Calculated properties

When Ba2PbUO6 (Fm-3m) is calculated with DFT (r2SCAN) (remark: has imaginary modes), the most imaginary phonon frequency is -175 cm^-1 and the largest phonon frequency in the Brillouin zone is 727 cm^-1.
We ran HSE06+BSE on BaAl2TiO6 (R-3) and found that its binding energy of the lowest zero-momentum exciton is 1.470 eV, its first bright exciton energy EX is 3.747 eV, its absorption edge at α = 10 μm⁻¹ is 3.752 eV, its power reflection coefficient at 589 nm is 10.62 % and its RI at 589 nm is 1.967.
When ScGaTe2 (R-3m) is calculated with r2SCAN+rVV10, the (ρλ)_max (worst transport axis) is 268 ×10⁻¹⁶ Ω m².
When AuIn6Ge2 (P-62m) is calculated with DFT (r2SCAN), the CIE L* is 92, the color coordinate a* is -1, the CIELAB b* is -1 and the CIELAB chroma is 1.
We ran DFT (r2SCAN) on Ca8In2Bi (C2/m) and found that its Bi 6p orbital occupancy per atom is 4.8 and its occupied Bi 6p band center relative to the Fermi level is -2.83 eV.
When K3InSb2 (Ibam) is calculated with r2SCAN+rVV10, the shortest In–Sb distance is 2.91 Å and the shortest K–Sb distance is 3.47 Å.
We ran r2SCAN+rVV10 on amorphous Hf35.2Lu3.9O30.5N30.5 (remark: a learned potential made the glass; this method failed its lab check; its conductivities tend to be low) and found that its κAF at 300 K is 0.828 W m-1 K-1 and its Dth at 300 K is 0.337 mm²/s.
We ran DFT (r2SCAN) on Ba4SeTe3 (Cmmm) and found that its lowest zone-centre optic mode frequency (negative when imaginary) is 44.76 cm^-1.
When SrPt2Zn (R-3m) is calculated with DFT (r2SCAN), the small-sphere absorption in water over the 400–700 nm range is 19 μm²/μm³ and the small-sphere absorption in water over the 700–1350 nm range is 5.5 μm²/μm³.
We ran hybrid DFT (HSE06) on the orthorhombic indium molybdate(100) surface (O termination above O and MoO, from the bulk band edges) and found that its valence band maximum below the vacuum level is 9.52 eV.
When Tl2ZrSe3 (P2_1/m) is calculated with r2SCAN+rVV10, the C11 is 62.6 GPa, the C12 is 17.2 GPa, the C13 is 29.1 GPa, the C22 is 75.6 GPa, the C23 is 20.8 GPa and the C33 is 47.2 GPa.
We ran hybrid DFT (HSE06) on sulfur substituting for oxygen adjacent to sulfur substituting for oxygen in monoclinic hafnia (P2_1/c) (remark: the host may rearrange around S_O–S_O(+8); S_O–S_O(+8) may not be converged; a level of S_O–S_O may be missing) and found that its M_tot (q = +8) is 0 Bohr magnetons.